Task: estimate the r²SCAN result for AlGa2Ir2NiZr3 (Amm2).
Answer: quadrupole coupling size (Ga) 11.9 MHz, highest NQR line (Ga) 6.78 MHz, field gradient Vzz (Al) -0.84 ×10²¹ V/m², field gradient's asymmetry (Al) 0.93, quadrupole coupling size (Al) 2.99 MHz and highest NQR line (Al) 0.798 MHz

Task: estimate the r²SCAN result for In2ZrSc5 (Pbam).
Answer: quadrupole coupling size (In) 15.5 MHz and highest NQR line (In) 2.58 MHz

Q: What does r2SCAN+U give for W2CrAlO8 (P2/c)?
A: The quadrupole coupling size (Cr) is 9.02 MHz, the highest NQR line (Cr) is 4.59 MHz, the field gradient Vzz (W) is 10.7 ×10²¹ V/m² and the field gradient's asymmetry (W) is 0.30.

Q: What does r²SCAN give for Rh6CoMn (P4/mmm)?
A: The quadrupole coupling size (Co) is 9.68 MHz and the highest NQR line (Co) is 2.07 MHz.

Task: estimate the r²SCAN result for Zn2Ca2Sr5 (Cmce).
Answer: quadrupole coupling size (Zn) 3.52 MHz and highest NQR line (Zn) 1.02 MHz

Task: estimate the r²SCAN result for La3Co2Ga2 (Immm).
Answer: quadrupole coupling size (Ga) 18.4 MHz and highest NQR line (Ga) 9.39 MHz

Q: What does r²SCAN give for LaGaAl (C2/m)?
A: The quadrupole coupling size (Ga) is 18.0 MHz, the highest NQR line (Ga) is 9.13 MHz, the field gradient Vzz (Al) is 0.83 ×10²¹ V/m², the field gradient's asymmetry (Al) is 0.11, the quadrupole coupling size (Al) is 2.95 MHz and the highest NQR line (Al) is 0.884 MHz.

Task: estimate the r²SCAN result for La3Ca2Si3O13 (P63/m).
Answer: quadrupole coupling size (La) 72.3 MHz, highest NQR line (La) 15.5 MHz, field gradient Vzz (Si) 1.41 ×10²¹ V/m² and field gradient's asymmetry (Si) 0.86

Task: estimate the r²SCAN result for TiCaSeO6 (P-31c).
Answer: quadrupole coupling size (Ti) 19.4 MHz, highest NQR line (Ti) 4.16 MHz, field gradient Vzz (Se) -0.21 ×10²¹ V/m², field gradient's asymmetry (Se) 0.00, field gradient Vzz (O) 13.0 ×10²¹ V/m² and field gradient's asymmetry (O) 0.21

Task: estimate the r²SCAN result for Zn5Co2La (Immm).
Answer: quadrupole coupling size (Co) 24.7 MHz and highest NQR line (Co) 5.11 MHz

Task: estimate the r²SCAN result for GaAlAsP (R3m).
Answer: quadrupole coupling size (Al) 0.911 MHz, highest NQR line (Al) 0.273 MHz, field gradient Vzz (As) 6.59 ×10²¹ V/m², field gradient's asymmetry (As) 0.00, quadrupole coupling size (As) 49.6 MHz and highest NQR line (As) 24.8 MHz

Q: What does r²SCAN give for ordered Mg0.5Hg0.5O (R-3m)?
A: The quadrupole coupling size (O) is 8.41 MHz and the highest NQR line (O) is 2.52 MHz.

Q: What does r²SCAN give for Ru3NiCr (P21/m)?
A: The quadrupole coupling size (Ni) is 2.95 MHz and the highest NQR line (Ni) is 1.56 MHz.

Task: estimate the r2SCAN+rVV10 result for FeLiNa2N2 (Ibam).
Answer: quadrupole coupling size (Li) 0.075 MHz, highest NQR line (Li) 0.039 MHz, field gradient Vzz (Fe) -2.92 ×10²¹ V/m², field gradient's asymmetry (Fe) 0.03, field gradient Vzz (N) -2.66 ×10²¹ V/m² and field gradient's asymmetry (N) 0.44

Task: estimate the r²SCAN result for Zn2Au4CaSr (R-3m).
Answer: quadrupole coupling size (Ca) 1.40 MHz, highest NQR line (Ca) 0.300 MHz, field gradient Vzz (Zn) 6.81 ×10²¹ V/m², field gradient's asymmetry (Zn) 0.00, quadrupole coupling size (Zn) 20.1 MHz and highest NQR line (Zn) 6.02 MHz

Q: What does r2SCAN+U give for Rb6NpO6 (R-3)?
A: The quadrupole coupling size (O) is 1.97 MHz and the highest NQR line (O) is 0.587 MHz.

Task: estimate the r²SCAN result for CoInSn4 (C2/c).
Answer: quadrupole coupling size (In) 35.0 MHz and highest NQR line (In) 5.83 MHz

Q: What does r²SCAN give for InAs3 (R-3m)?
A: The quadrupole coupling size (As) is 88.7 MHz and the highest NQR line (As) is 47.3 MHz.

Q: What does r²SCAN give for TiHfCa2O6 (P21/c)?
A: The quadrupole coupling size (Hf) is 312 MHz, the highest NQR line (Hf) is 60.5 MHz, the field gradient Vzz (Ti) is 0.65 ×10²¹ V/m², the field gradient's asymmetry (Ti) is 0.99, the quadrupole coupling size (Ti) is 3.91 MHz and the highest NQR line (Ti) is 0.748 MHz.

Task: estimate the r²SCAN result for AlMgB4 (Pbam).
Answer: quadrupole coupling size (Al) 1.86 MHz and highest NQR line (Al) 0.539 MHz

Q: What does r2SCAN+rVV10 give for Bi5InSr2 (I4/mmm)?
A: The quadrupole coupling size (In) is 81.0 MHz and the highest NQR line (In) is 13.5 MHz.

Task: estimate the r²SCAN result for Ga3Cu2Ca2 (C2/m).
Answer: quadrupole coupling size (Cu) 11.4 MHz and highest NQR line (Cu) 5.76 MHz

Q: What does r²SCAN give for MgPdGa6 (C2/m)?
A: The quadrupole coupling size (Pd) is 76.2 MHz and the highest NQR line (Pd) is 21.2 MHz.

Task: estimate the r2SCAN+U result for Pt2MgCuO6 (Cmmm).
Answer: quadrupole coupling size (Mg) 11.0 MHz and highest NQR line (Mg) 3.25 MHz

Q: What does r²SCAN give for PdAuGa4 (P4/mmm)?
A: The quadrupole coupling size (Ga) is 8.82 MHz and the highest NQR line (Ga) is 5.04 MHz.

Q: What does r²SCAN give for IrScSb (Pnma)?
A: The quadrupole coupling size (Sb) is 114 MHz and the highest NQR line (Sb) is 33.5 MHz.

Task: estimate the r²SCAN result for Rh3TiLa2Ge4 (P-4m2).
Answer: quadrupole coupling size (Ti) 9.15 MHz and highest NQR line (Ti) 1.96 MHz

Q: What does r²SCAN give for Al3Rh2NiTiHf2 (Amm2)?
A: The quadrupole coupling size (Ti) is 14.3 MHz, the highest NQR line (Ti) is 3.05 MHz, the field gradient Vzz (Ni) is 3.98 ×10²¹ V/m², the field gradient's asymmetry (Ni) is 0.06, the quadrupole coupling size (Ni) is 15.6 MHz and the highest NQR line (Ni) is 7.80 MHz.

Task: estimate the r2SCAN+U result for CrAlCa2O5 (Ima2).
Answer: quadrupole coupling size (Al) 8.54 MHz, highest NQR line (Al) 2.56 MHz, field gradient Vzz (Cr) 5.58 ×10²¹ V/m², field gradient's asymmetry (Cr) 0.19, quadrupole coupling size (Cr) 20.2 MHz and highest NQR line (Cr) 10.2 MHz